BaYMn2O6 (space group C2/m) / r²SCAN+U / bulk modulus K: 166 GPa